Simulation summary

C14H10N2OS (Pc); r²SCAN+rVV10; mean Bader atomic volume of carbon: 10.2 Å³; mean Bader atomic volume of hydrogen: 6.2 Å³; mean Bader atomic volume of oxygen: 17.2 Å³; mean Bader atomic volume of nitrogen: 15.8 Å³; mean Bader atomic volume of sulfur: 24.9 Å³
KCaHgCl5 (C2/c); r²SCAN+rVV10; mean Bader atomic volume of potassium: 22.6 Å³; mean Bader atomic volume of calcium: 13.1 Å³; mean Bader atomic volume of mercury: 25.1 Å³; mean Bader atomic volume of chlorine: 34.8 Å³
La2Ni3AuSn4 (P-4m2); DFT (r2SCAN); mean Bader atomic volume of lanthanum: 22.7 Å³; mean Bader atomic volume of nickel: 17.0 Å³; mean Bader atomic volume of gold: 24.2 Å³; mean Bader atomic volume of tin: 22.8 Å³
Y2ScGa6 (P6/mmm); DFT (r2SCAN); mean Bader atomic volume of yttrium: 16.6 Å³; mean Bader atomic volume of scandium: 13.3 Å³; mean Bader atomic volume of gallium: 22.4 Å³
Y3In4Ge (I4/mcm); DFT (r2SCAN); mean Bader atomic volume of yttrium: 17.4 Å³; mean Bader atomic volume of indium: 28.9 Å³; mean Bader atomic volume of germanium: 31.4 Å³
Mg2IrPt (Fm-3m); DFT (r2SCAN); mean Bader atomic volume of magnesium: 4.8 Å³; mean Bader atomic volume of iridium: 25.2 Å³; mean Bader atomic volume of platinum: 24.9 Å³
C8H28AgBiBr8N4 (P-1); r²SCAN+rVV10; mean Bader atomic volume of silver: 20.4 Å³; mean Bader atomic volume of bismuth: 21.7 Å³; mean Bader atomic volume of carbon: 8.4 Å³; mean Bader atomic volume of nitrogen: 13.2 Å³; mean Bader atomic volume of hydrogen: 5.0 Å³; mean Bader atomic volume of bromine: 38.7 Å³
Y7SiS5 (Cmcm); DFT (r2SCAN); mean Bader atomic volume of yttrium: 17.0 Å³; mean Bader atomic volume of silicon: 37.0 Å³; mean Bader atomic volume of sulfur: 27.0 Å³
ScZr2B6 (P6/mmm); DFT (r2SCAN); mean Bader atomic volume of scandium: 9.2 Å³; mean Bader atomic volume of zirconium: 12.0 Å³; mean Bader atomic volume of boron: 9.8 Å³
CaSn2Ge (P4/mmm); DFT (r2SCAN); mean Bader atomic volume of calcium: 13.9 Å³; mean Bader atomic volume of tin: 28.7 Å³; mean Bader atomic volume of germanium: 26.6 Å³
Hf2Nb2Au (I4/mmm); DFT (r2SCAN); mean Bader atomic volume of hafnium: 16.1 Å³; mean Bader atomic volume of niobium: 19.4 Å³; mean Bader atomic volume of gold: 24.9 Å³
AlTi2V2N3 (P63/mmc); DFT (r2SCAN); mean Bader atomic volume of aluminum: 17.4 Å³; mean Bader atomic volume of titanium: 7.5 Å³; mean Bader atomic volume of vanadium: 10.9 Å³; mean Bader atomic volume of nitrogen: 10.6 Å³
Rb4AuI2Br (P2/m); r²SCAN+rVV10; mean Bader atomic volume of rubidium: 30.1 Å³; mean Bader atomic volume of gold: 54.1 Å³; mean Bader atomic volume of iodine: 62.8 Å³; mean Bader atomic volume of bromine: 50.2 Å³
C14H10HgN6S2 (C2/c); r²SCAN+rVV10; mean Bader atomic volume of mercury: 24.6 Å³; mean Bader atomic volume of carbon: 10.3 Å³; mean Bader atomic volume of nitrogen: 16.7 Å³; mean Bader atomic volume of hydrogen: 6.2 Å³; mean Bader atomic volume of sulfur: 29.7 Å³
Y5RuZn4 (P4/mmm); DFT (r2SCAN); mean Bader atomic volume of yttrium: 16.9 Å³; mean Bader atomic volume of ruthenium: 28.1 Å³; mean Bader atomic volume of zinc: 26.9 Å³
HfV2Pd9 (I4/mmm); DFT (r2SCAN); mean Bader atomic volume of hafnium: 12.3 Å³; mean Bader atomic volume of vanadium: 10.3 Å³; mean Bader atomic volume of palladium: 16.4 Å³